Simulation summary

| Formula | Space group | Functional | Result |
|---|---|---|---|
| Sr-Mn-Pt-Sn compound Sr2MnPt3Sn4 | P-4m2 | DFT (r2SCAN) | total spin moment 3.8 μB per formula unit |
| KBC7 | Pmmm | DFT (r2SCAN) | magnetic moment per formula unit 0.00 μB |